DFT results

## hexagonal Pd2Si
MS1 results
volume of the conventional unit cell: 125.0 Å³
number of atoms in the cell: 9
volume per atom: 13.89 Å³

## Sr2LuAsO6 (#12)
DFT (PBEsol) results
cell volume V: 250.2 Å³
number of formula units Z: 2
volume per atom: 12.51 Å³

## Cs2PbPBr (#65)
PET-OMAD-S (machine-learned potential) results
unit cell volume: 410.8 Å³
number of formula units Z: 2
volume per atom: 41.08 Å³

## SiGe7 (#38)
r2SCAN meta-GGA results
conventional cell volume: 380.2 Å³
number of formula units Z: 2